Calculated properties

DFT (r2SCAN) run on Cr1 Cu1 Pd4 (P4/mmm) (remark: metallic, and in good metals electrons carry most of the heat) finished: bulk over shear modulus = 2.66, longitudinal sound speed = 4.91 km/s, transverse sound speed = 2.46 km/s, mean sound speed = 2.76 km/s, Debye temperature = 339 K, minimum lattice thermal conductivity = 0.93 W/(m K)
DFT (r2SCAN) run on Ag1 Mg5 Rh2 (Pbam) finished: permittivity at 633 nm (ε1) = -2.9, permittivity at 633 nm (ε2) = 13